First-principles data

Q: What does DFT (r2SCAN) give for hexagonal Na3Sb?
A: The unit cell volume is 232.2 Å³ and the number of atoms in the cell is 8.